Computed values

Sr6Pt(CN2)2N3 in P21212 by DFT-r2SCAN => Pt-site μ_spin magnitude (incl. SOC) 0.26 μ_B
Al1 Cr1 Ta1 in Imma, No. 74 by DFT-r2SCAN => Cr-site μ_spin magnitude (incl. SOC) 2.22 μ_B
Mn1 Na3 Np3 S8 in R-3m, No. 166 by DFT-r2SCAN => Mn-site μ_spin magnitude (incl. SOC) 4.39 μ_B, Np-site μ_spin magnitude (incl. SOC) 3.06 μ_B, total spin mag. moment incl. SO coupling 14.58 μB per formula unit
Cu1 O6 Te1 Ti1 in C2/c, No. 15 by r2SCAN+U => Cu-site μ_spin magnitude (incl. SOC) 0.75 μ_B
Fe4Te3Se in Cmm2 by r2SCAN+rVV10 => Fe-site μ_spin magnitude (incl. SOC) 3.04 μ_B
Li2 Na2 Np1 O4 in C2/m, No. 12 by DFT-r2SCAN => Np-site μ_spin magnitude (incl. SOC) 2.38 μ_B
BiMnSn2Se5 in Cmc21 by r2SCAN+rVV10 => Mn-site μ_spin magnitude (incl. SOC) 3.90 μ_B, total spin mag. moment incl. SO coupling 4.05 μB per formula unit
Ca2Ag2IrO6 in C2/m by DFT-r2SCAN => Ir-site μ_spin magnitude (incl. SOC) 1.02 μ_B